Er | measured | Sommerfeld coefficient 8.7 mJ/(mol K²)
Ag | measured | Sommerfeld coefficient 0.62 mJ/(mol K²)
YbGa1.31Si0.69 (P6/mmm, AlB2 type, approximate, in 50 kOe field, nearly independent of Ga content) | measured | Sommerfeld coefficient 8.1 mJ/(mol K²)
C48Rb | measured | Sommerfeld coefficient 7.01 mJ/(mol K²)
Mo0.59C0.41 (Fm-3m, α, B1 (NaCl type), nominal composition; small amount of η phase; from entropy balance at Tc) | measured | Sommerfeld coefficient 2.6 mJ/(mol K²)
Ti (1.8 to 4.2 K) | measured | Sommerfeld coefficient 3.35 mJ/(mol K²)
U (α) | measured | Sommerfeld coefficient 9.1 mJ/(mol K²)
SmFe4P12 (polycrystal, filled skutterudite) | measured | Sommerfeld coefficient 371 mJ/(mol K²)
HfNbTaTiV (bcc) | measured | Sommerfeld coefficient 41.75 mJ/(mol K²)
CeIn3 (Pm-3m, AuCu3 type, low temperature, antiferromagnetic state) | measured | Sommerfeld coefficient 130 mJ/(mol K²)
CeAlCu4 | measured | Sommerfeld coefficient 2200.2 mJ/(mol K²)
Co0.9Zr0.1 (amorphous) | measured | Sommerfeld coefficient 5.3 mJ/(mol K²)